Computed values

r2SCAN meta-GGA gives Rh2GaAl (space group P4/mmm) an unscreened Drude plasma frequency ħω_p of 5.00 eV, a ħω of the lowest plasmon of 19.92 eV, a solar-weighted absorptance of an optically thick sample of 49 %, a luminous transmittance of a 10 nm thick film of 33 %, a hyperbolic bandwidth of 0.00 eV and an average interband ε₂ between 800 and 2500 nm of 17.

r2SCAN meta-GGA gives Sc₂Pt₄Al₃ (space group #64) an unscreened Drude plasma frequency ħω_p of 3.13 eV, an unscreened plasma energy (minimum over polarisation directions) of 2.71 eV, a ħω of the lowest plasmon of 17.30 eV, a negative of the ratio of the real to the imaginary part of the permittivity at 633 nm of 0.13, a solar-weighted absorptance of an optically thick sample of 43 % and a luminous transmittance of a 10 nm thick film of 29 %.

r2SCAN meta-GGA predicts that MgNb₅Ru₆ (space group #71) has an unscreened Drude plasma frequency ħω_p of 2.74 eV, an unscreened plasma energy (minimum over polarisation directions) of 2.69 eV, a ħω of the lowest plasmon of 23.00 eV, a solar-weighted absorptance of an optically thick sample of 39 %, a luminous transmittance of a 10 nm thick film of 12 % and a hyperbolic bandwidth of 0.00 eV.

r2SCAN meta-GGA predicts that ScMg5Ga6 (space group Immm) has an unscreened Drude plasma frequency ħω_p of 6.28 eV, an unscreened plasma energy (minimum over polarisation directions) of 6.09 eV, a ħω of the lowest plasmon of 13.52 eV, a negative of the ratio of the real to the imaginary part of the permittivity at 633 nm of 0.96, a solar-weighted absorptance of an optically thick sample of 24 % and a luminous transmittance of a 10 nm thick film of 19 %.

r2SCAN meta-GGA gives Y4IrZn3 (space group P4/mmm) an unscreened Drude plasma frequency ħω_p of 4.27 eV, an unscreened plasma energy (minimum over polarisation directions) of 3.31 eV, a ħω of the lowest plasmon of 12.85 eV, a negative of the ratio of the real to the imaginary part of the permittivity at 633 nm of 0.22, a solar-weighted absorptance of an optically thick sample of 45 % and a luminous transmittance of a 10 nm thick film of 34 %.

r2SCAN meta-GGA gives BaRhPtIn₂ (space group #129) an unscreened Drude plasma frequency ħω_p of 3.78 eV, an unscreened plasma energy (minimum over polarisation directions) of 2.78 eV, a ħω of the lowest plasmon of 10.66 eV, a negative of the ratio of the real to the imaginary part of the permittivity at 633 nm of 0.58, a solar-weighted absorptance of an optically thick sample of 39 % and a luminous transmittance of a 10 nm thick film of 34 %.

r2SCAN meta-GGA predicts that Y₃Si₂ (space group #127) has an unscreened Drude plasma frequency ħω_p of 2.40 eV, an unscreened plasma energy (minimum over polarisation directions) of 2.12 eV, a ħω of the lowest plasmon of 14.49 eV, a solar-weighted absorptance of an optically thick sample of 52 %, a luminous transmittance of a 10 nm thick film of 28 % and a hyperbolic bandwidth of 0.00 eV.

r2SCAN meta-GGA gives W2RhB2 (space group P4/mbm) an unscreened Drude plasma frequency ħω_p of 3.60 eV, an unscreened plasma energy (minimum over polarisation directions) of 3.31 eV, a solar-weighted absorptance of an optically thick sample of 44 %, a luminous transmittance of a 10 nm thick film of 17 %, a hyperbolic bandwidth of 0.00 eV and an average interband ε₂ between 800 and 2500 nm of 42.

r2SCAN+rVV10 gives HgSn3SbP (space group P21/m) an unscreened Drude plasma frequency ħω_p of 3.70 eV, an unscreened plasma energy (minimum over polarisation directions) of 3.08 eV, a ħω of the lowest plasmon of 13.77 eV, a negative of the ratio of the real to the imaginary part of the permittivity at 633 nm of 0.20, a solar-weighted absorptance of an optically thick sample of 35 % and a luminous transmittance of a 10 nm thick film of 13 %.

r2SCAN meta-GGA predicts that Au₄InGaBi₂ (space group #10) has an unscreened Drude plasma frequency ħω_p of 7.82 eV, an unscreened plasma energy (minimum over polarisation directions) of 7.31 eV, a ħω of the lowest plasmon of 9.49 eV, a negative of the ratio of the real to the imaginary part of the permittivity at 633 nm of 1.5, a solar-weighted absorptance of an optically thick sample of 18 % and a luminous transmittance of a 10 nm thick film of 22 %.

r2SCAN meta-GGA predicts that RhPt₂Ga₈ (space group #12) has an unscreened Drude plasma frequency ħω_p of 4.65 eV, an unscreened plasma energy (minimum over polarisation directions) of 4.15 eV, a ħω of the lowest plasmon of 15.01 eV, a negative of the ratio of the real to the imaginary part of the permittivity at 633 nm of 0.08, a solar-weighted absorptance of an optically thick sample of 37 % and a luminous transmittance of a 10 nm thick film of 21 %.

r2SCAN meta-GGA predicts that NiZnGa (space group #38) has an unscreened Drude plasma frequency ħω_p of 6.26 eV, an unscreened plasma energy (minimum over polarisation directions) of 5.23 eV, a ħω of the lowest plasmon of 14.06 eV, a negative of the ratio of the real to the imaginary part of the permittivity at 633 nm of 0.27, a solar-weighted absorptance of an optically thick sample of 39 % and a luminous transmittance of a 10 nm thick film of 45 %.

r2SCAN meta-GGA gives TaNi₄Al₃ (space group #166) an unscreened Drude plasma frequency ħω_p of 3.66 eV, a solar-weighted absorptance of an optically thick sample of 46 %, a luminous transmittance of a 10 nm thick film of 28 % and an average interband ε₂ between 800 and 2500 nm of 28.

r2SCAN meta-GGA gives La2Ni3As4 (space group P-4m2) an unscreened Drude plasma frequency ħω_p of 3.52 eV, an unscreened plasma energy (minimum over polarisation directions) of 3.12 eV, a ħω of the lowest plasmon of 15.85 eV, a solar-weighted absorptance of an optically thick sample of 50 %, a luminous transmittance of a 10 nm thick film of 36 % and a hyperbolic bandwidth of 0.00 eV.

r2SCAN+rVV10 gives La₅As₄S (space group #71) an unscreened Drude plasma frequency ħω_p of 2.98 eV, an unscreened plasma energy (minimum over polarisation directions) of 2.86 eV, a ħω of the lowest plasmon of 0.94 eV, a transparency window width above the plasmon energy of 0.40 eV, a solar-weighted absorptance of an optically thick sample of 67 % and a luminous transmittance of a 10 nm thick film of 48 %.

r2SCAN meta-GGA gives Rh₂SbAs (space group #26) an unscreened Drude plasma frequency ħω_p of 2.88 eV, an unscreened plasma energy (minimum over polarisation directions) of 2.28 eV, a ħω of the lowest plasmon of 19.60 eV, a solar-weighted absorptance of an optically thick sample of 48 %, a luminous transmittance of a 10 nm thick film of 22 % and a hyperbolic bandwidth of 0.00 eV.

r2SCAN meta-GGA predicts that Nb₂RuPt₆ (space group #12) has an unscreened Drude plasma frequency ħω_p of 3.70 eV, an unscreened plasma energy (minimum over polarisation directions) of 3.54 eV, a solar-weighted absorptance of an optically thick sample of 36 %, a luminous transmittance of a 10 nm thick film of 13 %, a hyperbolic bandwidth of 0.00 eV and an average interband ε₂ between 800 and 2500 nm of 59.

r2SCAN meta-GGA gives ScMgPt (space group #62) an unscreened Drude plasma frequency ħω_p of 3.68 eV, an unscreened plasma energy (minimum over polarisation directions) of 2.89 eV, a ħω of the lowest plasmon of 11.58 eV, a negative of the ratio of the real to the imaginary part of the permittivity at 633 nm of 0.45, a solar-weighted absorptance of an optically thick sample of 38 % and a luminous transmittance of a 10 nm thick film of 29 %.

r2SCAN meta-GGA predicts that CaIrSn₂ (space group #63) has an unscreened Drude plasma frequency ħω_p of 4.04 eV, an unscreened plasma energy (minimum over polarisation directions) of 3.30 eV, a ħω of the lowest plasmon of 15.49 eV, a solar-weighted absorptance of an optically thick sample of 48 %, a luminous transmittance of a 10 nm thick film of 29 % and a hyperbolic bandwidth of 0.00 eV.

r2SCAN meta-GGA predicts that Sr2NiGa3Ge4 (space group P-4m2) has an unscreened Drude plasma frequency ħω_p of 4.48 eV, an unscreened plasma energy (minimum over polarisation directions) of 1.25 eV, a ħω of the lowest plasmon of 13.82 eV, a negative of the ratio of the real to the imaginary part of the permittivity at 633 nm of 0.19, a solar-weighted absorptance of an optically thick sample of 39 % and a luminous transmittance of a 10 nm thick film of 28 %.

r2SCAN+rVV10 predicts that CaLa3Sb4 (space group Pm-3m) has an unscreened Drude plasma frequency ħω_p of 2.67 eV, a ħω of the lowest plasmon of 13.65 eV, a solar-weighted absorptance of an optically thick sample of 64 %, a luminous transmittance of a 10 nm thick film of 50 % and an average interband ε₂ between 800 and 2500 nm of 11.

r2SCAN meta-GGA gives BiPt₂O₆ (space group #162) an unscreened Drude plasma frequency ħω_p of 2.31 eV, an unscreened plasma energy (minimum over polarisation directions) of 1.89 eV, a ħω of the lowest plasmon of 1.46 eV, a transparency window width above the plasmon energy of 0.65 eV, a solar-weighted absorptance of an optically thick sample of 72 % and a luminous transmittance of a 10 nm thick film of 69 %.

r2SCAN meta-GGA predicts that Cu₆SnGe (space group #25) has an unscreened Drude plasma frequency ħω_p of 6.90 eV, an unscreened plasma energy (minimum over polarisation directions) of 6.48 eV, a ħω of the lowest plasmon of 15.59 eV, a solar-weighted absorptance of an optically thick sample of 31 %, a luminous transmittance of a 10 nm thick film of 22 % and a hyperbolic bandwidth of 0.00 eV.

r2SCAN meta-GGA gives Y₂CuSe (space group #63) an unscreened Drude plasma frequency ħω_p of 3.00 eV, an unscreened plasma energy (minimum over polarisation directions) of 1.78 eV, a ħω of the lowest plasmon of 14.93 eV, a negative of the ratio of the real to the imaginary part of the permittivity at 633 nm of 0.62, a solar-weighted absorptance of an optically thick sample of 46 % and a luminous transmittance of a 10 nm thick film of 56 %.